At the r2SCAN level, MgIn2S4 in Fd-3m shows a bulk modulus B of 73 GPa. According to r2SCAN, Mg2NiPt in I4/mmm has an absorptive part of the interband relative permittivity at 0.5 eV of 34, an absorptive part of the interband relative permittivity at 0.75 eV of 38, an absorptive part of the interband relative permittivity at 1 eV of 34, an absorptive part of the interband relative permittivity at 1.25 eV of 26, an absorptive part of the interband relative permittivity at 1.5 eV of 20 and an absorptive part of the interband relative permittivity at 2 eV of 15. According to HSE06 with spin–orbit coupling, HfGeTe in P4/nmm has an a-axis electrical conductivity per relaxation time σ/τ of the undoped material at 300 K of 410 ×10¹⁸ per Ω m s, an a-axis electrical conductivity per relaxation time σ/τ of the undoped material at 600 K of 410 ×10¹⁸ per Ω m s, an a-axis electrical conductivity per relaxation time σ/τ of the undoped material at 900 K of 400 ×10¹⁸ per Ω m s, an undoped electrical conductivity over relaxation time along the c axis at 300 K of 21 ×10¹⁸ per Ω m s, an undoped electrical conductivity over relaxation time along the c axis at 600 K of 21 ×10¹⁸ per Ω m s and an undoped electrical conductivity over relaxation time along the c axis at 900 K of 21 ×10¹⁸ per Ω m s. At the r2SCAN+rVV10 level, Bi2Se in P-3m1 shows an atomic volume of 31.0 Å^3/atom. At the HSE06 level, a statistically disordered mixed crystal of Al2.5In1.5C3 in R-3m shows a computed energy gap including spin-orbit interaction of 1.74 eV and a computed lowest direct bandgap of 1.92 eV. According to TASK, Mg2Zn3Se3TeS in Cm has an effective mass of electrons of 0.23 m0. According to r2SCAN, melilite-type Ba2ZnGe2O7 has a powder SHG coefficient of 0.07 pm/V, a maximum SHG coefficient d for parallel pump and harmonic polarizations of 0.09 pm/V and a nonlinear optical Miller delta δM of 0.007 pm/V. At the r2SCAN level, Co5MnSe8 in F-43m (at 300 K) shows a median mean free path (MFP) of heat-conducting phonons of 94 nm, a median group velocity of heat-carrying phonons of 2.5 km/s and a median lifetime of heat-carrying phonons of 37 ps.